With r²SCAN+D3(BJ), we obtain for Ti3Se2S4 in C2/m, No. 12 (at 2 gigapascals) a longest Se bond length in the first coordination shell of 2.535 Å and a ΔV/V of -4.991 %.

Calculations on KOH in R3m with DFT-PBEsol (remark: doubtful: the cell is unstable against strain in DFT) yield a stiffness matrix element C11 of 32.90 GPa, a stiffness matrix element C12 of 35.01 GPa, a stiffness matrix element C13 of 14.74 GPa, a stiffness matrix element C33 of 22.88 GPa and a stiffness matrix element C44 of 16.90 GPa.

Calculations on an In dopant on a Cd site (InCd) in Mg2CdZnO4 in I-42m, No. 121 (at the chemical potential limit most favorable to the defect) with r²SCAN with HSE06 band edges (remark: further charges may be stable) yield a formation energy for EF in the middle of the band gap of -0.78 eV.

Calculations on neutral antisite Cu on the Ti sublattice (CuTi) in Heusler TiCu2In (32-atom host supercell) with DFT-r2SCAN yield a mean outward relaxation of the nearest neighbours around the defect of -0.046 Å and a largest host-atom relaxation distance of 0.046 Å.

In experiments on LiMnF4 (P21/c), the Curie-Weiss temperature is -10 K (approximate value, sample not quite pure). Calculations on LiMnF4 in I41md, No. 109 with r²SCAN+U yield a Curie temperature of 20 K, a TMF of 29 K, a paramagnetic Curie temperature θp of 29 K, a total magnon bandwidth W_mag of 7.1 meV, a spin wave stiffness parameter Dsw of 8.9 meV Å² and an exchange stiffness coefficient of 0.21 pJ/m.

With DFT-r2SCAN, we obtain for La2CuGe6 in Amm2 a reflectance at a wavelength of 450 nm of 51 %, a reflectance at a wavelength of 550 nm of 58 %, a reflectance at a wavelength of 633 nm of 60 % and a reflectance at a wavelength of 650 nm of 61 %.

With DFT-r2SCAN, we obtain for LaMg7Cu5 in Imm2, No. 44 a La 5d projected DOS at the Fermi level (states/eV per La atom) of 1.91, a La 4f projected DOS at the Fermi level (states/eV per La atom) of 0.10 and a Cu 3d projected DOS at the Fermi level (states/eV per Cu atom) of 0.088.

Calculations on the (201) facet of Y3RuGe2 in Pnma, No. 62 with DFT-PBEsol yield a surface energy σ of 1.19 J m⁻².

With r²SCAN+rVV10, we obtain for In(NH3)3Cl3 in P-1, No. 2 a hull distance of 0.0 meV/atom, a cohesive energy of the solid of 3.39 eV per atom and a density of 2.44 g/cc.

With MVS, we obtain for Ag2GaAlO4 in I-4, No. 82 an average electron effective mass of 0.32 mₑ.

Calculations on Rb2Se2S in Cmc21, No. 36 with r²SCAN+rVV10 yield a hull distance of 32 meV/atom, a cohesive energy of the solid of 2.97 eV per atom and a density of 3.69 g/cc.

Calculations on Sr2GaGeP in P21/m, No. 11 with r²SCAN+rVV10 yield a Pugh ratio (K/G) of 1.70, a speed of longitudinal sound waves of 4.17 km s⁻¹, a shear wave velocity of 2.39 km s⁻¹, an average speed of sound of 2.66 km s⁻¹, a ΘD of 260 K and a κph,min of 0.54 W/m·K.